First-principles data

We ran r2SCAN on VCo2B4 (space group Immm) and found that its 3d-projected local density of states at the Fermi level per eV per vanadium atom is 0.72, its 3d-projected local density of states at the Fermi level per eV per cobalt atom is 0.54 and its 2p-projected local density of states at the Fermi level per eV per boron atom is 0.064.
We ran HSE06 on the aluminum–chlorine complex (Al_Zn–Cl_S) in sphalerite (ZnS) (remark: the host may rearrange around Al_Zn–Cl_S(0)) and found that its pairing energy (positive if bound) for Fermi level at the conduction band minimum is 0.69 eV and its pairing energy (positive if bound) for neutral pair from neutral constituents is 0.69 eV.